Simulation summary

Formula & Space group & Theory & Reflectance trough wavelength [nm] & R at the reflectance dip [%] \\
\hline
Ac1 Mg2 Pt1 & Cmcm & DFT-r2SCAN & 610 & 56 \\
Ca5 Pd6 Sn6 & Im-3m & DFT-r2SCAN & 440 & 38 \\
Mo1 Rh1 V2 & P4/mmm & DFT-r2SCAN & 420 & 59 \\
Cu3 La3 Mg1 & Cmcm & DFT-r2SCAN & 390 & 41 \\
ordered Sr₁.₅Ca₀.₅Mg & P4/mmm & DFT-r2SCAN & 570 & 47 \\
Cu2 P2 Sc1 & P-3m1 & DFT-r2SCAN & 490 & 30 \\
Mo2 Pt1 Ti3 & P4/mmm & DFT-r2SCAN & 420 & 48 \\
Au4 Bi1 Ge1 & F-43m & DFT-r2SCAN & 570 & 53 \\
ScNiRuIn & Pmmm & DFT-r2SCAN & 400 & 41 \\
Al1 Ca1 Cu2 Si1 & Imm2 & DFT-r2SCAN & 490 & 44 \\
Ag1 Ni2 Si4 & R-3m & DFT-r2SCAN & 690 & 44 \\
Cu1 Sn1 Ti1 Zn1 & Pmmm & DFT-r2SCAN & 420 & 41 \\
Zr2Pd4ZnAl & P-3m1 & DFT-r2SCAN & 630 & 34 \\
Ga1 Ni4 Sc1 & F-43m & DFT-r2SCAN & 410 & 45 \\
HfZr5P6 & C2/m & DFT-r2SCAN & 580 & 35 \\
PtTe & R-3m & r²SCAN+rVV10 & 700 & 56 \\
Al1 Fe2 Pt1 & F-43m & DFT-r2SCAN & 460 & 46 \\
Al2 La2 Pd3 & Cmcm & DFT-r2SCAN & 480 & 46 \\
ordered TiGa₁.₅Al₀.₅ & Cmmm & DFT-r2SCAN & 710 & 50 \\
Ni1 Pt2 Y3 Zn3 & P-62m & DFT-r2SCAN & 620 & 47 \\
Ir1 Ti4 W1 & P-3m1 & DFT-r2SCAN & 410 & 49 \\
Pb1 Pd2 Y2 & P4/mbm & DFT-r2SCAN & 560 & 49 \\
Al1 Au1 Cu1 Zr1 & P-6m2 & DFT-r2SCAN & 420 & 44 \\
Ag1 Al2 Zn1 & R-3m & DFT-r2SCAN & 540 & 74 \\
Pd16 Se7 & I-43m & DFT-r2SCAN & 430 & 38 \\
La4IrPd & P21/m & DFT-r2SCAN & 450 & 42 \\
Ag1 Cu2 Pt1 Sc4 & R-3m & DFT-r2SCAN & 460 & 27 \\
Al3 Hf2 Mo1 & R-3m & DFT-r2SCAN & 480 & 46 \\
Ge3 La2 Rh4 Zr1 & P-4m2 & DFT-r2SCAN & 460 & 43 \\
Au1 Ca1 Ge1 & Pnma & DFT-r2SCAN & 650 & 42 \\
Ca3 Ga8 Pd3 & Immm & DFT-r2SCAN & 440 & 54 \\
Ca6 In1 Zn1 & I4/mmm & DFT-r2SCAN & 420 & 40 \\